DFT results

Within PBEsol+DMFT, tetragonal Ti-Ir-Pt compound TiIrPt$_{2}$ in P4/mmm is found to have an electronic specific heat coefficient C$_{el}$/T of 5.840 mJ/(mol K²).
La2Co2Ga in P4/mbm was studied in r2SCAN meta-GGA, where its distance to the convex hull equals 187 meV/atom, its crystal binding energy relative to isolated atoms equals 4.15 eV/atom, its Fermi-level density of states equals 0.98 per eV per atom, its band-structure Sommerfeld coefficient γ$_{band}$ equals 11.50 mJ/(mol K²) and its density ρ equals 7.22 g/cm³.
Within r2SCAN meta-GGA, hexagonal La-Y-Co compound LaY$_{2}$Co$_{6}$ in P6/mmm is found to have a distance to the convex hull of 65 meV/atom, a crystal binding energy relative to isolated atoms of 4.56 eV/atom, a Fermi-level density of states of 0.26 per eV per atom, a band-structure Sommerfeld coefficient γ$_{band}$ of 5.40 mJ/(mol K²) and a density ρ of 6.76 g/cm³.
cubic Ta-Co-Cu compound TaCoCu$_{4}$ in F$\bar{4}$3m was studied in PBEsol+DMFT, where its electronic specific heat coefficient C$_{el}$/T equals 4.734 mJ/(mol K²).
rhombohedral Ir-Co-Al compound IrCo$_{2}$Al$_{4}$(0001) surface in R$\bar{3}$m (6.5-Å-thick slab) was studied in PBEsol+DMFT, where its electronic specific heat coefficient C$_{el}$/T equals 11.522 mJ/(mol K²).
La2Al3Sn3 in Pmmm was studied in r2SCAN meta-GGA, where its distance to the convex hull equals 109 meV/atom, its crystal binding energy relative to isolated atoms equals 3.97 eV/atom, its Fermi-level density of states equals 0.56 per eV per atom, its band-structure Sommerfeld coefficient γ$_{band}$ equals 10.56 mJ/(mol K²), its density ρ equals 5.95 g/cm³ and its formation energy with SOC equals -0.424 eV/atom.
tetragonal Sr-La-Pt-Sn compound Sr$_{2}$LaPt$_{4}$Sn$_{3}$ in P$\bar{4}$m2 was studied in r2SCAN meta-GGA, where its distance to the convex hull equals 75 meV/atom, its crystal binding energy relative to isolated atoms equals 4.91 eV/atom, its Fermi-level density of states equals 0.45 per eV per atom, its band-structure Sommerfeld coefficient γ$_{band}$ equals 10.5 mJ/(mol K²), its density ρ equals 9.71 g/cm³ and its formation energy with SOC equals -0.878 eV/atom.
Within r2SCAN meta-GGA, monoclinic PaPuZr$_{2}$N$_{4}$ (protactinium plutonium zirconium nitride) in P2/m is found to have a distance to the convex hull of 19 meV/atom, a crystal binding energy relative to isolated atoms of 6.86 eV/atom, a Fermi-level density of states of 0.52 per eV per atom, a band-structure Sommerfeld coefficient γ$_{band}$ of 9.84 mJ/(mol K²), a density ρ of 11 g/cm³ and a formation energy with SOC of -1.845 eV/atom.
tetragonal Nb-V-Pd compound NbV$_{3}$Pd$_{12}$ in P4/mmm was studied in r2SCAN meta-GGA, where its distance to the convex hull equals 8 meV/atom, its crystal binding energy relative to isolated atoms equals 4.67 eV/atom, its Fermi-level density of states equals 0.44 per eV per atom, its band-structure Sommerfeld coefficient γ$_{band}$ equals 16.5 mJ/(mol K²) and its density ρ equals 10.64 g/cm³.
orthorhombic ordered Sr$_{0.25}$Ca$_{0.75}$Si in Pmm2 was studied in r2SCAN meta-GGA, where its distance to the convex hull equals 10 meV/atom, its crystal binding energy relative to isolated atoms equals 3.92 eV/atom, its Fermi-level density of states equals 0.35 per eV per atom, its band-structure Sommerfeld coefficient γ$_{band}$ equals 1.66 mJ/(mol K²) and its density ρ equals 2.69 g/cm³.
CsK2AuO2 in Pnma was studied in r2SCAN meta-GGA, where its S$_{vib}$(50 K) equals 41.4 J/(mol K), its S$_{vib}$(100 K) equals 97.8 J/(mol K), its S$_{vib}$(200 K) equals 177.6 J/(mol K), its S$_{vib}$(298 K) equals 231.0 J/(mol K), its S$_{vib}$(600 K) equals 330.6 J/(mol K) and its S$_{vib}$(1000 K) equals 405.6 J/(mol K).
ScPd9Zn2 in P4/mmm was studied in r2SCAN meta-GGA, where its distance to the convex hull equals 46 meV/atom, its crystal binding energy relative to isolated atoms equals 4.15 eV/atom, its Fermi-level density of states equals 0.96 per eV per atom, its band-structure Sommerfeld coefficient γ$_{band}$ equals 27.0 mJ/(mol K²) and its density ρ equals 10.5 g/cm³.
Within r2SCAN+rVV10, Si$_{10}$B$_{52}$N$_{15}$H$_{23}$ glass (ρ = 2.345 g/cm³) (remark: a learned potential made the glass) is found to have a vibrational entropy at 300 K of 0.835 k_B per atom and a ZPVE of 157 meV/atom.
Within r2SCAN meta-GGA, CeS2 in P21/c is found to have a distance to the convex hull of 8 meV/atom, a crystal binding energy relative to isolated atoms of 5.35 eV/atom, a Fermi-level density of states of 0.03 per eV per atom, a band-structure Sommerfeld coefficient γ$_{band}$ of 0.21 mJ/(mol K²) and a density ρ of 5.02 g/cm³. Experiment gives CeS2 (cubic) a density of 5.07 g/cm³. Experiment gives CeS2 (phase not stated) a cohesive energy of 385.25 kcal/mol, or 5.5687 eV per atom.
monoclinic Sc$_{4}$Ti$_{2}$C$_{3}$S$_{3}$ in C2/c was studied in r2SCAN meta-GGA, where its distance to the convex hull equals 92 meV/atom, its crystal binding energy relative to isolated atoms equals 6.25 eV/atom, its Fermi-level density of states equals 0.33 per eV per atom, its band-structure Sommerfeld coefficient γ$_{band}$ equals 9.2 mJ/(mol K²) and its density ρ equals 3.95 g/cm³.
Within r2SCAN meta-GGA, orthorhombic NbCoP (niobium cobalt phosphide) in Pnma is found to have a distance to the convex hull of 0.0 meV/atom, a crystal binding energy relative to isolated atoms of 5.73 eV/atom, a Fermi-level density of states of 0.44 per eV per atom, a band-structure Sommerfeld coefficient γ$_{band}$ of 3.12 mJ/(mol K²) and a density ρ of 7.99 g/cm³.